{"compound": "BiSrLi", "space_group": "Pnma", "method": "r2SCAN, of the electrons alone, at long wavelengths", "birefringence": 0.066, "refractive index n": 3.153}
{"compound": "CsCl-type thallium(I) bromide", "measured": "refractive index = 2.418 (cubic, at 589 nm)", "method": "r2SCAN, of the electrons alone", "birefringence": 0.000, "refractive index n": 2.381}
{"compound": "Al2NaKSe4", "space_group": "I422", "method": "r2SCAN, of the electrons alone, at long wavelengths", "birefringence": 0.190, "refractive index n": 2.183}
{"compound": "AgK3Br4", "space_group": "Pm-3m", "method": "r2SCAN, of the electrons alone, at long wavelengths", "birefringence": 0.000, "refractive index n": 1.758}
{"compound": "PdBeLiBr5", "space_group": "Cm", "method": "r2SCAN, of the electrons alone, at long wavelengths", "birefringence": 0.443, "refractive index n": 2.031}
{"compound": "Li2Si5O11", "space_group": "Aem2", "method": "r2SCAN, of the electrons alone, at long wavelengths", "birefringence": 0.011, "refractive index n": 1.532}
{"compound": "LuCl3", "space_group": "C2/m", "method": "r2SCAN, of the electrons alone, at long wavelengths", "birefringence": 0.090, "refractive index n": 1.710}
{"compound": "BiSbS2I2", "space_group": "Pmn21", "method": "r2SCAN, of the electrons alone", "birefringence": 0.791, "refractive index n": 2.979}
{"compound": "ZnAg2Cl4", "space_group": "I-42m", "method": "r2SCAN, of the electrons alone, at long wavelengths", "birefringence": 0.019, "refractive index n": 1.783}
{"compound": "PtHf2N2I4", "space_group": "C2/m", "method": "r2SCAN, of the electrons alone", "birefringence": 0.589, "refractive index n": 2.401}
{"compound": "PbICl3", "space_group": "C2/m", "method": "r2SCAN, of the electrons alone, at long wavelengths", "birefringence": 0.528, "refractive index n": 2.087}
{"compound": "Pd2KSe3", "space_group": "R-3m", "method": "r2SCAN, of the electrons alone, at long wavelengths", "birefringence": 1.371, "refractive index n": 3.310}
{"compound": "TaCu2NaSe4", "space_group": "P-42m", "method": "r2SCAN, of the electrons alone, at long wavelengths", "birefringence": 0.494, "refractive index n": 2.231}
{"compound": "Rb2HgS2", "space_group": "I4/mmm", "method": "r2SCAN, of the electrons alone, at long wavelengths", "birefringence": 0.337, "refractive index n": 1.764}
{"compound": "hydrogen peroxide (H2O2)", "space_group": "P41212", "method": "HSE06, of the electrons alone, at long wavelengths", "birefringence": 0.010, "refractive index n": 1.433}
{"compound": "Li2BeF4", "space_group": "Cmcm", "measured": "Li2BeF4 (rhombohedral, R-3): size of the birefringence = 0.006, refractive index = 1.3", "method": "r2SCAN, of the electrons alone, at long wavelengths", "birefringence": 0.010, "refractive index n": 1.273}
{"compound": "cesium tin tribromide (CsSnBr3)", "space_group": "I4/mcm", "method": "r2SCAN, of the electrons alone", "birefringence": 0.184, "refractive index n": 2.425}
{"compound": "B2SO6", "space_group": "C2", "method": "r2SCAN, of the electrons alone, at long wavelengths", "birefringence": 0.029, "refractive index n": 1.697}
{"compound": "2H-tin(IV) sulfide", "space_group": "P-3m1", "measured": "size of the birefringence = 0.69 (CdI2 type, single crystal, at 690 nm), refractive index = 2.16 (along c)", "method": "r2SCAN, of the electrons alone, at long wavelengths", "birefringence": 0.462, "refractive index n": 2.593}
{"compound": "Ge3Br2Cl4", "space_group": "P-1", "method": "r2SCAN, of the electrons alone, at long wavelengths", "birefringence": 0.418, "refractive index n": 2.089}
{"compound": "RbAuSe", "space_group": "Cmcm", "method": "r2SCAN, of the electrons alone, at long wavelengths", "birefringence": 0.503, "refractive index n": 2.141}
{"compound": "c-sodium thiophosphate", "method": "r2SCAN, of the electrons alone, at long wavelengths", "birefringence": 0.000, "refractive index n": 1.997}
{"compound": "Hf2O(PO4)2", "space_group": "Cmce", "method": "HSE06, of the electrons alone, at long wavelengths", "birefringence": 0.110, "refractive index n": 1.737}
{"compound": "lithium fluorosilicate (Li2SiF6)", "space_group": "P321", "method": "r2SCAN, of the electrons alone, at long wavelengths", "birefringence": 0.007, "refractive index n": 1.394}
{"compound": "delafossite AgTaN2", "space_group": "R-3m", "method": "r2SCAN, of the electrons alone, at long wavelengths", "birefringence": 0.381, "refractive index n": 3.410}
{"compound": "Na2LiPO4", "space_group": "I-4", "method": "r2SCAN, of the electrons alone, at long wavelengths", "birefringence": 0.009, "refractive index n": 1.529}
{"compound": "K2NaB3F12", "space_group": "C2", "method": "r2SCAN, of the electrons alone, at long wavelengths", "birefringence": 0.014, "refractive index n": 1.294}